Computed values

Calculations on Al2HgS4 [#82] with r²SCAN yield a field gradient Vzz (S) of -7.71 ×10²¹ V/m², a field gradient's asymmetry (S) of 0.23, a quadrupole coupling size (S) of 12.9 MHz and a highest NQR line (S) of 6.53 MHz.
Calculations on Au5Ca4Ge2 [#10] with r²SCAN yield a field gradient Vzz (Ge) of -4.29 ×10²¹ V/m², a field gradient's asymmetry (Ge) of 0.56, a quadrupole coupling size (Ge) of 20.3 MHz and a highest NQR line (Ge) of 3.30 MHz.
Calculations on Cu2NiF6 [C2/c] with r2SCAN+U yield a field gradient Vzz (Cu) of -18.9 ×10²¹ V/m², a field gradient's asymmetry (Cu) of 0.33, a quadrupole coupling size (Cu) of 100 MHz, a highest NQR line (Cu) of 51.1 MHz, a field gradient Vzz (Ni) of 1.14 ×10²¹ V/m² and a field gradient's asymmetry (Ni) of 0.45.
Calculations on VZnLa2O6 [#14] with r2SCAN+U yield a field gradient Vzz (La) of -9.55 ×10²¹ V/m², a field gradient's asymmetry (La) of 0.88, a quadrupole coupling size (La) of 47.6 MHz, a highest NQR line (La) of 9.35 MHz, a field gradient Vzz (Zn) of 1.45 ×10²¹ V/m² and a field gradient's asymmetry (Zn) of 0.27.